Simulation summary

Cd32SnSe23S8 (Cm); HSEsol (remark: the magnetic order is undecided); magnetic moment per atom 0.03 μB per atom
rhombohedral RuAlCl6 (#166), uniaxially strained by -2% along [0001]; DFT-LDA (remark: not the ground state); magnetic moment per atom 0.00 μB per atom
monoclinic CuMg4O5 (#12); r²SCAN+U; magnetic moment per atom 0.00 μB per atom
cubic CuCr5S8 (#216); r²SCAN; magnetic moment per atom 1.07 μB per atom
orthorhombic Ti3VO8 (#71), -1.5% isotropic strain within the (100) plane; HSE; magnetic moment per atom 0.08 μB per atom
cubic Rb4PbCu3F12 (#229); r²SCAN+U; magnetic moment per atom 0.00 μB per atom
Na2InVCl6 (P1); r²SCAN+U+rVV10; magnetic moment per atom 0.20 μB per atom
tetragonal Hf2MnFeRu4 (#139), fixed Ta2MnFeRu4 cell; HSE; magnetic moment per atom 0.98 μB per atom
monoclinic SnW(PO4)2 (#12); r²SCAN+U; magnetic moment per atom 0.00 μB per atom
triclinic ordered Ga1.5Al0.5O3 (#2); HSE; magnetic moment per atom 0.00 μB per atom
tetragonal CuHg2GaS4 (#121); r²SCAN+rVV10; magnetic moment per atom 0.00 μB per atom
LiCeOTe (P4/nmm); r²SCAN; magnetic moment per atom 0.00 μB per atom